Computed values

| compound | symmetry | system | functional | remark | result |
|---|---|---|---|---|---|
| Ga3AsSe3 | No. 8 | - | r²SCAN+rVV10 and r²SCAN | - | average ħω_LO 25 meV |
| YAgO2 | P63/mmc | at 4 GPa | r2SCAN | without LO-TO splitting | highest Γ-point phonon frequency 677 cm⁻¹ |
| Bi2Pb4S7 | No. 166 | - | r²SCAN+rVV10 | - | magnetic moment per atom 0.00 μB/atom |
| SrHfP2 | R3m | - | r2SCAN | - | minimum Hf–P interatomic distance 2.66 Å; minimum Sr–P interatomic distance 3.01 Å |
| I4/mmm WSi2(110) on R-3m Bi2Te3(0001) | - | - | r²SCAN+rVV10 | this method failed a lab check: work of separation | work of separation 1.38 J/m² |
| Y5Ge3C | No. 193 | - | r2SCAN | - | ΔHf -0.86 eV/atom |
| C4H6AgN3O5 | No. 62 | - | r²SCAN+rVV10 | - | VB1–VB2 splitting 0.00 eV |
| CoRuTiSc | No. 99 | - | r2SCAN | - | crystal density 7.023 g cm⁻³; average nearest-neighbour interatomic distance 2.650 Å; cell parameter a 3.094 Å; c 6.242 Å; average distance from Ti to its 14 nearest neighbors 2.827 Å |
| Ga2Au3La2 | No. 63 | - | r2SCAN | - | ρλ product along the least favorable axis 28.0 ×10⁻¹⁶ Ω m² |
| Ga2CuPt4Fe | No. 123 | - | r2SCAN | - | σ_abs/V for a small spherical nanoparticle in water at λ = 400–700 nm 17 μm²/μm³; σ_abs/V for a small spherical nanoparticle in water at λ = 700–1350 nm 5.4 μm²/μm³ |
| LiAsF6·H2O | No. 74 | - | r2SCAN | - | specific heat at constant volume at 298 K 0.891 J/(g K) |
| LiAlTe2 | I-42d | temperature: 300, mass of: Li, mass: 39.0 | Boltzmann equation in r²SCAN, with Li's mass set to 39 | - | r2SCAN Boltzmann-transport lattice thermal conductivity κ_lat at 300 K, averaged over x, y and z, with the mass of one element artificially changed 5.06 W/mK; r2SCAN Boltzmann-transport lattice thermal conductivity κl along the best-conducting direction at 300 K after mass substitution on one element 5.93 W/mK; lattice thermal conductivity along the least conductive direction at 300 K (BTE, r2SCAN, one element's atomic mass modified) 4.62 W/mK; r2SCAN-BTE phonon thermal conductivity anisotropy factor (highest/lowest direction) at 300 K after changing the atomic mass of one element 1.28; κ_lat (avg., isotopically pure, 300 K, r2SCAN-BTE, mass of one element modified) 5.18 W/mK; mean relative phonon linewidth at 300 K (BTE, r2SCAN, one element's mass changed) 1.05 % |
| Ta2ZrWGe2 | No. 107 | - | HSE12s | - | average volume per atom 17.4 A^3/atom |
| TaBiPb2O6 | No. 148 | - | r2SCAN | - | convex hull distance ΔE_hull 78 meV/atom; cohesive energy of the solid 5.18 eV/atom; crystal density 9.92 g cm⁻³; formation energy per atom including spin-orbit coupling -1.772 eV/atom |
| Cu3TaTeSe3 | R3m | - | r2SCAN | - | conduction-band Fröhlich electron–phonon coupling constant 0.126; polaron binding energy for electrons 3.5 meV; electron polaron effective mass 1.1 m_0; hole–LO-phonon Fröhlich coupling αh 0.091; binding energy of the hole polaron 2.6 meV; h⁺ polaron eff. mass 0.63 m_0 |
| Cu4CaAs2 | No. 166 | hole transport | HSE06 + spin-orbit coupling | - | Seebeck coefficient at 600 K and a carrier concentration of 1e+18 cm⁻³ -21 μV/K; Seebeck coefficient at 600 K and a carrier concentration of 1e+19 cm⁻³ -21 μV/K; Seebeck coefficient at 600 K and a carrier concentration of 1e+20 cm⁻³ -21 μV/K; Seebeck coefficient at 600 K and a carrier concentration of 1e+21 cm⁻³ -19 μV/K |